Simulation summary

formula; symmetry; functional; mean electronic relative permittivity; long-wavelength refractive index (mean over directions)
LiTa3O8; C2/c; r²SCAN; 4.717; 2.172